At the rev-vdW-DF2 level, Ba$_2$SnTe$_3$ [P-3m1] shows a lowest optical-branch frequency at the BZ center (negative for an imaginary mode) of 38.45 cm⁻¹. According to r²SCAN + spin-orbit coupling, S$_2$Se$_2$Te$_3$Y$_4$ [C2/m] has a Seebeck coefficient at zero doping and T = 900 K of -661 uV/K. According to r²SCAN + spin-orbit coupling, holes in La$_2$Li$_2$Si$_3$ [Cmcm] (remark: The undoped crystal's own electrons and holes change the coefficient by 10 μV/K or more up to 10²⁰ per cm³ at 300 K, up to 10²¹ at 600 K and up to 10²¹ at 900 K, and the second set's often at heavier doping and lower temperature too. Those values, of which some even have their sign reversed, hang on the overlap, and on giving electrons and holes the same relaxation time. r2SCAN can close a real gap. HSE06 gives these bands no gap) has a maximum S²σ/τ at room temperature of 2.4 ×10¹⁰ W/(m K² s), a maximum S²σ/τ at 600 K of 3.8 ×10¹⁰ W/(m K² s) and a maximum S²σ/τ at 900 K of 3.2 ×10¹⁰ W/(m K² s). At the r²SCAN level, Cl$_2$Cu$_2$Se [C2/c] shows a mean Cu Bader volume of 12.3 Å^3, a mean Se Bader volume of 24.3 Å^3 and a mean Cl Bader volume of 24.0 Å^3. According to r²SCAN+rVV10, GaTe$_2$Y$_3$ [Immm] has an average volume per atom of 28.0 Å^3/atom. At the r²SCAN+SOC level, a neutral Zn vacancy defect (Vac$_{\mathrm{Zn}}$) (8-fold site) in Hf$_5$Zn$_3$ [P4/mmm] (32-atom simulation cell) shows an average DOS within approximately ±0.4 eV of the Fermi level of 0.613 states/eV per atom. At the HSE level, Fe$_2$Li$_2$NpO$_6$ [C2/m] shows a calculated electronic band gap of 1.76 eV. At the r²SCAN + spin-orbit coupling level, ClF$_8$Sb [P-1] shows a valence-band spin splitting of 0.00 meV, a spin-splitting coefficient α$_{VB}$ of 0.00 eV Å, a conduction-band spin splitting of 0.00 meV and a spin-splitting parameter α of the conduction band of 0.00 eV Å. According to HSE, a defect pair of substitutional As on the Si site and interstitial F (As$_{\mathrm{Si}}$–F$_{\mathrm{i}}$) in 4H-CSi [P6$_3$mc] has a net spin magnetic moment m$_s$ at defect charge +2 of 0 Bohr magnetons and a net spin magnetic moment m$_s$ at defect charge 0 of 0 Bohr magnetons. At the r²SCAN level, the (100) surface of Ru2VGa [Fm-3m] (ending in half a plane of Ru over VGa) shows an electron work function of 3.71 eV. At the r²SCAN level, W2Si [Fddd] shows an interband imaginary permittivity ε″ at 0.5 eV of 113, an interband imaginary permittivity ε″ at 0.75 eV of 71, an interband imaginary permittivity ε″ at 1 eV of 51, an interband imaginary permittivity ε″ at 1.25 eV of 38, an interband imaginary permittivity ε″ at 1.5 eV of 28 and an interband imaginary permittivity ε″ at 2 eV of 22. At the r²SCAN level, Ga$_4$HgP$_4$S [R3m] shows a crystal density of 4.989 g/cm3, an average nearest-neighbour interatomic distance of 2.356 Å, a unit-cell parameter a of 3.884 Å, a c of 48.57 Å and an average distance from the Hg site to its 4 nearest neighbors of 2.556 Å. According to PBEsol+DMFT at 600 K, α-Sr2CrO4 [I4/mmm] (double counting: following, bands: pbesol, kelvin: 600) has a magnetic-ion PDOS normalized to the total DOS at the poorer DMFT gap edge (0 when the gap is absent or determined by a wide band) of 0.00 %. At the r²SCAN + spin-orbit coupling level, FeNi$_4$Rh$_4$ [I4/mmm] shows a magnetocrystalline anisotropy energy per unit volume of 2.31 MJ/m³, a κ (magnetic hardness) of 1.76, a theoretical (BH)_max of 187 kJ/m³ and a μ₀M_spin of 0.97 T. According to MACE-MPA-0+D3(BJ) (machine-learned potential), Br$_2$I$_2$PbZn [C2/m] has a compression modulus of 17 GPa. According to r²SCAN, KO$_5$OsSr$_2$ [Immm] has a Sr quadrupolar coupling magnitude of 34.2 MHz and a highest NQR transition frequency for Sr of 5.58 MHz. According to r²SCAN, CrKLiO$_4$ [Pna2$_1$] has an elastic constant C$_{44}$ of 22.9 GPa, an elastic constant C$_{55}$ of 18.2 GPa and an elastic constant C$_{66}$ of 14.2 GPa. According to r²SCAN, IrRu$_3$Ti$_4$ [Pmmm] (remark: metallic, and in good metals electrons carry most of the heat) has a B/G of 2.09, a longitudinal wave speed c$_L$ of 6.25 km s⁻¹, a speed of sound (transverse waves) of 3.38 km s⁻¹, an average elastic wave velocity v$_m$ of 3.77 km s⁻¹, a Θ$_D$ of 460 K and a theoretical minimum κ$_L$ of 1.2 W/m-K. According to r²SCAN, BaCo$_2$In$_9$ [P6/mmm] has a real part of the dielectric constant at a wavelength of 633 nm of -1.8 and an Im(ε) at 633 nm of 27. According to r²SCAN+rVV10, Pd$_3$Se$_{12}$Ta$_4$ [C2/m] has a bulk resistivity times mean free path along the axis where the product is largest of 653 ×10⁻¹⁶ Ω m². According to r²SCAN, NaY3SiS7 [P63] has a sodium phonon band centre of 247 cm⁻¹, an yttrium phonon band centre of 131 cm⁻¹, a silicon phonon band centre of 393 cm⁻¹ and a sulfur phonon band centre of 246 cm⁻¹. According to r²SCAN+rVV10 with HSE06 band edges, an AlSb(110) (F-43m)/AgInSe$_2$(110) (I-42d) stack, coincidence cell 4 (remark: this method missed its lab check) has an E$_v$(AlSb) - E$_v$(AgInSe$_2$) of 0.81 eV and an E$_c$(AlSb) - E$_c$(AgInSe$_2$) of 1.48 eV. According to r²SCAN, AlBCdO$_4$ [I-4] has a first-neighbor distance r(B–O) of 1.48 Å, a first-neighbor distance r(Al–O) of 1.76 Å and a first-neighbor distance r(Cd–O) of 2.22 Å. At the r²SCAN+rVV10 level, Au$_2$InSbSe$_4$ [P1] shows a m$_e$* of 0.42 m_0.